Task: estimate the r²SCAN result for YMg4S5 (I4/mmm).
Answer: stiffness coefficient c11 156 GPa, stiffness coefficient c12 51.9 GPa, stiffness coefficient c13 37.2 GPa, stiffness coefficient c33 150 GPa, stiffness coefficient c44 28.2 GPa and stiffness coefficient c66 70.0 GPa

Q: What does r2SCAN+U give for Ca3Cr2Si4O14 (C2/c)?
A: The stiffness coefficient c46 is 26.3 GPa.

Q: What does r2SCAN+rVV10 give for Na4BaSi2Se6 (C2)?
A: The stiffness coefficient c11 is 49.8 GPa, the stiffness coefficient c12 is 16.1 GPa, the stiffness coefficient c13 is 17.5 GPa, the stiffness coefficient c22 is 50.0 GPa, the stiffness coefficient c23 is 15.0 GPa and the stiffness coefficient c33 is 51.7 GPa.

Task: estimate the r2SCAN+rVV10 result for Hg2GeTe4 (I-4).
Answer: stiffness coefficient c16 2.1 GPa

Task: estimate the r²SCAN result for ZrTi2S (Cmcm).
Answer: stiffness coefficient c11 252 GPa, stiffness coefficient c12 81.9 GPa, stiffness coefficient c13 104 GPa, stiffness coefficient c22 278 GPa, stiffness coefficient c23 85.8 GPa and stiffness coefficient c33 235 GPa

Task: estimate the r²SCAN result for Ba2Zn2Ge (C2/m).
Answer: stiffness coefficient c11 56.6 GPa, stiffness coefficient c12 16.4 GPa, stiffness coefficient c13 19.1 GPa, stiffness coefficient c22 64.4 GPa, stiffness coefficient c23 16.3 GPa and stiffness coefficient c33 46.5 GPa

Task: estimate the r2SCAN+rVV10 result for C5H4CoNO3P (P2_1/c).
Answer: stiffness coefficient c44 17.2 GPa, stiffness coefficient c55 14.1 GPa, stiffness coefficient c66 17.2 GPa, stiffness coefficient c15 -10.4 GPa, stiffness coefficient c25 -5.4 GPa and stiffness coefficient c35 -2.7 GPa

Q: What does r2SCAN+U give for CrTa2O5N (P2_1)?
A: The stiffness coefficient c46 is 3.6 GPa.

Q: What does r²SCAN give for calcium magnesium silicide (CaMgSi) (P-62m)?
A: The stiffness coefficient c11 is 113 GPa, the stiffness coefficient c12 is 20.9 GPa, the stiffness coefficient c13 is 25.4 GPa, the stiffness coefficient c33 is 111 GPa and the stiffness coefficient c44 is 50.4 GPa.

Task: estimate the r²SCAN result for ScCu4P2 (P42/mnm).
Answer: stiffness coefficient c11 210 GPa, stiffness coefficient c12 106 GPa, stiffness coefficient c13 98.5 GPa, stiffness coefficient c33 240 GPa, stiffness coefficient c44 63.1 GPa and stiffness coefficient c66 66.4 GPa

Task: estimate the r²SCAN result for Y2Cu2In3 (C2/m).
Answer: stiffness coefficient c44 59.6 GPa, stiffness coefficient c55 43.3 GPa, stiffness coefficient c66 49.9 GPa, stiffness coefficient c15 2.9 GPa, stiffness coefficient c25 -0.3 GPa and stiffness coefficient c35 3.7 GPa

Task: estimate the r2SCAN+rVV10 result for Ba2Sr2Bi2O (I4/mmm).
Answer: stiffness coefficient c11 79.8 GPa, stiffness coefficient c12 26.4 GPa, stiffness coefficient c13 20.3 GPa, stiffness coefficient c33 70.6 GPa, stiffness coefficient c44 19.6 GPa and stiffness coefficient c66 40.9 GPa

Task: estimate the r²SCAN result for InGeTaS5 (P-1).
Answer: stiffness coefficient c24 4.8 GPa, stiffness coefficient c25 -3.4 GPa, stiffness coefficient c26 13.8 GPa, stiffness coefficient c34 4.0 GPa, stiffness coefficient c35 -16.9 GPa and stiffness coefficient c36 -1.7 GPa

Q: What does r²SCAN give for RhSi3P2 (P1)?
A: The stiffness coefficient c45 is -12.6 GPa, the stiffness coefficient c46 is -19.0 GPa and the stiffness coefficient c56 is 1.1 GPa.

Task: estimate the r2SCAN+rVV10 result for Ba2MnS3 (Pnma).
Answer: stiffness coefficient c44 27.4 GPa, stiffness coefficient c55 28.3 GPa and stiffness coefficient c66 35.0 GPa

Task: estimate the r2SCAN+rVV10 result for Sr2CaAl2As4 (C2/m).
Answer: stiffness coefficient c44 21.3 GPa, stiffness coefficient c55 21.6 GPa, stiffness coefficient c66 31.8 GPa, stiffness coefficient c15 1.7 GPa, stiffness coefficient c25 -3.1 GPa and stiffness coefficient c35 5.0 GPa

Q: What does r2SCAN+rVV10 give for La6Bi2SbSe3 (C2/m)?
A: The stiffness coefficient c11 is 146 GPa, the stiffness coefficient c12 is 20.6 GPa, the stiffness coefficient c13 is 23.3 GPa, the stiffness coefficient c22 is 109 GPa, the stiffness coefficient c23 is 63.3 GPa and the stiffness coefficient c33 is 104 GPa.

Q: What does r²SCAN give for ZnMo2O7 (P2_1)?
A: The stiffness coefficient c44 is 18.7 GPa, the stiffness coefficient c55 is 15.1 GPa, the stiffness coefficient c66 is 10.4 GPa, the stiffness coefficient c15 is 9.1 GPa, the stiffness coefficient c25 is -1.2 GPa and the stiffness coefficient c35 is 11.5 GPa.

Q: What does r²SCAN give for Y2ZrAg (P4/mmm)?
A: The stiffness coefficient c11 is 111 GPa, the stiffness coefficient c12 is 26.6 GPa, the stiffness coefficient c13 is 52.9 GPa, the stiffness coefficient c33 is 90.6 GPa, the stiffness coefficient c44 is 44.7 GPa and the stiffness coefficient c66 is 17.9 GPa.

Q: What does r2SCAN+rVV10 give for AgIn3Se5 (P1)?
A: The stiffness coefficient c24 is -5.8 GPa, the stiffness coefficient c25 is 0.0 GPa, the stiffness coefficient c26 is -0.5 GPa, the stiffness coefficient c34 is 6.0 GPa, the stiffness coefficient c35 is 2.5 GPa and the stiffness coefficient c36 is 0.6 GPa.

Q: What does r²SCAN give for half-Heusler VRuSb (F-43m)?
A: The stiffness coefficient c11 is 256 GPa, the stiffness coefficient c12 is 136 GPa and the stiffness coefficient c44 is 50.3 GPa.

Q: What does r2SCAN+U+rVV10 give for FeOF3 (P-1)?
A: The stiffness coefficient c45 is -0.2 GPa, the stiffness coefficient c46 is 0.0 GPa and the stiffness coefficient c56 is -0.5 GPa.

Q: What does r²SCAN give for Mg2AuN (R-3m)?
A: The stiffness coefficient c11 is 165 GPa, the stiffness coefficient c12 is 56.4 GPa, the stiffness coefficient c13 is 67.2 GPa, the stiffness coefficient c33 is 138 GPa, the stiffness coefficient c44 is 29.9 GPa and the stiffness coefficient c14 is 6.2 GPa.

Q: What does r2SCAN+U give for Cs2VF6 (Immm)?
A: The stiffness coefficient c11 is 27.5 GPa, the stiffness coefficient c12 is 13.2 GPa, the stiffness coefficient c13 is 13.8 GPa, the stiffness coefficient c22 is 26.4 GPa, the stiffness coefficient c23 is 13.4 GPa and the stiffness coefficient c33 is 27.0 GPa.

Task: estimate the r²SCAN result for Sc4AlGe7 (I-4m2).
Answer: stiffness coefficient c11 179 GPa, stiffness coefficient c12 65.9 GPa, stiffness coefficient c13 48.0 GPa, stiffness coefficient c33 114 GPa, stiffness coefficient c44 61.1 GPa and stiffness coefficient c66 88.6 GPa

Q: What does r2SCAN+rVV10 give for C18H14Cl4N2O6 (P-1)?
A: The stiffness coefficient c11 is 26.7 GPa, the stiffness coefficient c12 is 17.7 GPa, the stiffness coefficient c13 is 23.1 GPa, the stiffness coefficient c22 is 36.2 GPa, the stiffness coefficient c23 is 21.0 GPa and the stiffness coefficient c33 is 32.9 GPa.

Task: estimate the r²SCAN result for Ca2Pb3(AsO4)3Cl (P6_3/m).
Answer: stiffness coefficient c11 98.9 GPa, stiffness coefficient c12 35.4 GPa, stiffness coefficient c13 53.5 GPa, stiffness coefficient c33 134 GPa and stiffness coefficient c44 23.7 GPa

Q: What does r²SCAN give for YBCO6.5 (Ba4Y2Cu6O13) (Pmmm)?
A: The stiffness coefficient c11 is 241 GPa, the stiffness coefficient c12 is 110 GPa, the stiffness coefficient c13 is 53.1 GPa, the stiffness coefficient c22 is 228 GPa, the stiffness coefficient c23 is 52.0 GPa and the stiffness coefficient c33 is 134 GPa.

Q: What does r²SCAN give for Ta2Nb3O12 (Pbcn)?
A: The stiffness coefficient c44 is 39.7 GPa, the stiffness coefficient c55 is 20.8 GPa and the stiffness coefficient c66 is 24.5 GPa.

Task: estimate the r2SCAN+U result for ZnCrSnF6 (Cc).
Answer: stiffness coefficient c11 50.8 GPa, stiffness coefficient c12 22.2 GPa, stiffness coefficient c13 19.3 GPa, stiffness coefficient c22 37.8 GPa, stiffness coefficient c23 16.1 GPa and stiffness coefficient c33 31.2 GPa

Task: estimate the r2SCAN+rVV10 result for CuC10N4H4S4Cl2 (P-1).
Answer: stiffness coefficient c24 -3.4 GPa, stiffness coefficient c25 2.1 GPa, stiffness coefficient c26 -13.5 GPa, stiffness coefficient c34 -2.8 GPa, stiffness coefficient c35 7.5 GPa and stiffness coefficient c36 -0.8 GPa

Q: What does r2SCAN+U give for W2O2(PO4)(P2O7) (P-1)?
A: The stiffness coefficient c44 is 31.4 GPa, the stiffness coefficient c55 is 31.2 GPa, the stiffness coefficient c66 is 16.0 GPa, the stiffness coefficient c14 is 16.2 GPa, the stiffness coefficient c15 is 7.3 GPa and the stiffness coefficient c16 is 1.3 GPa.